First-principles data

Task: estimate the r²SCAN result for La3Pt4As2 (C2/m).
Answer: C44 33.9 GPa, C55 56.3 GPa, C66 33.8 GPa, C15 -9.5 GPa, C25 -34.3 GPa and C35 -13.3 GPa

Q: What does r2SCAN+rVV10 give for Ca₄Te₃I₂ (C2/m)?
A: The conduction-band effective mass is 0.48 m0.

Task: estimate the r2SCAN0 result for ruthenium dioxide (RuO₂) (Pa3̄).
Answer: shear modulus (isotropic average) 167 GPa, E_iso 427 GPa, ν_iso 0.275, elastic stiffness c11 488 GPa, elastic stiffness c12 231 GPa and elastic stiffness c13 231 GPa

Task: estimate the r²SCAN result for La₃Fe (Cmcm).
Answer: volume per atom 31.4 Å^3/atom

Task: estimate the r²SCAN result for a crystalline NbC/amorphous ZrO₂ gate stack, with 4.5 interfacial O atoms per nm² (remark: a learned potential made the glass).
Answer: vacuum work function of the separated metal slab 5.231 eV

Q: What does MACE-MPA-0 (machine-learned potential) give for Ca₂CuN₂ (C2/m) (remark: doubtful: it relaxed to a cell whose proportions differ from the given one's by over 8%)?
A: The lowest zone-center optical phonon frequency (negative if imaginary) is 96.83 1/cm.

Task: estimate the r2SCAN+D3(BJ) result for In₆Te₂Se₃S (P3m1).
Answer: bulk modulus K 26 GPa

Task: estimate the r2SCAN+U and HSE06 result for Al₂VO₅ (Cmcm).
Answer: frequency of the highest polar LO mode 944 1/cm

Task: estimate the r²SCAN result for Sr₈SnPbO₁₂ (R3̄) (ε_[112̄0] = -1%, uniaxial).
Answer: strong optical absorption onset E_onset at 10 μm⁻¹ 3.562 eV, reflectivity R(λ = 589 nm) 11.71 %, real refractive index (589 nm) 2.041, extinction coefficient at 589 nm 0.000, real refractive index (193 nm) 2.126 and extinction coefficient at 193 nm 0.941

Task: estimate the r²SCAN result for Ca₂Rh₃IrP₄ (P4̄m2).
Answer: interband ε2 at 0.5 eV 59, interband ε2 at 0.75 eV 38, interband ε2 at 1 eV 30, interband ε2 at 1.25 eV 26, interband ε2 at 1.5 eV 21 and interband ε2 at 2 eV 15

Task: estimate the r2SCAN+U result for Rb₄CuSi₂O₇ (P1̄).
Answer: Néel transition temperature 0.97 K, mean-field ordering temperature 2.3 K, paramagnetic Curie temperature θp -2.5 K, width of the magnon spectrum 1.2 meV, maximum spin-wave velocity 1.4 km/s and slowest spin-wave velocity vsw 0.09 km/s

Q: What does r2SCAN+rVV10 give for P42/nmc ZrO2(001) on Fd-3m C(100)?
A: The shortest interfacial contact distance is 1.43 angstrom and the interface dipole Δ is -1.23 eV.

Task: estimate the r²SCAN result for CsGaCr2O8 (P-3m1).
Answer: ΔE_hull 8 meV atom⁻¹, cohesive energy Ec 4.74 eV atom⁻¹ and mass per unit volume 3.52 g cm⁻³

Q: What does GGA-PBEsol give for Tl₃RbS₂ (P4̄m2) (at a pressure of 0.5 GPa)?
A: The volume per atom is 32.0 Å^3/atom.

Q: What does HSE06 give for BaPbFeNbO6 (F-43m)?
A: The magnetic moment is 0.50 μ_B/atom.

Task: estimate the r²SCAN result for MgCd₂O₃ (Cc).
Answer: ε_inf 4.46, ε_ionic 4.25, optical refractive index 2.11, n_max − n_min 0.015, optical reflectivity at photon energies below Eg 0.128 and clamped-ion polarisability 11.2 Å³ per formula unit

Q: What does r²SCAN give for TlZnGaO₄ (R3m)?
A: The volume per atom is 12.2 Å^3/atom.

Q: What does GGA-PBEsol give for Pt₃Au₆Zn₂Hg (Cmm2)?
A: The formation enthalpy is -0.12 eV atom⁻¹.

Q: What does r2SCAN with HSE06 band edges give for the Ni₃B–ZnS(110) interface (remark: this method failed its lab check)?
A: The ΦBn is 1.40 eV and the ΦBp is 1.96 eV.

Q: What does r2SCAN+rVV10 give for NbAsSe₃ (Pnma)?
A: The EFG tensor eigenvalue Vzz for Nb is -3.43 ×10²¹ V/m², the EFG asymmetry (Nb) is 0.08, the magnitude of the Nb quadrupole coupling constant is 26.5 MHz, the highest Nb NQR frequency is 4.42 MHz, the EFG tensor eigenvalue Vzz for As is -15.9 ×10²¹ V/m² and the EFG asymmetry (As) is 0.02.

Q: What does r²SCAN give for Ca₂Mg₂Cu (Ibam)?
A: The interband ε2 at 3 eV is 2.7 and the interband ε2 at 5 eV is 2.5.

Task: estimate the r2SCAN+rVV10 and r2SCAN result for InGaSe₃ (Cmc2₁).
Answer: electron polaron coupling constant α 0.455, conduction-band polaron binding energy 12 meV, electron effective mass including polaronic renormalisation 0.16 m0, Fröhlich coupling constant α for holes 1.08, hole polaron binding energy 28 meV and h⁺ polaron eff. mass 0.82 m0

Q: What does r2SCAN+rVV10 shifted to the HSE06 gap give for C16H13Br2ClN2O3 (P21)?
A: The index of refraction for b-polarized light (589 nm) is 1.68, the refractive index for 589 nm light polarised at an angle of 43° to the a-axis is 1.82 and the principal refractive index at 589 nm (axis inclined 17° to c) is 1.93.

Task: estimate the r2SCAN+rVV10 result for La₃PSe₂ (C2/m).
Answer: EFG tensor eigenvalue Vzz for P 0.25 ×10²¹ V/m² and EFG asymmetry (P) 0.01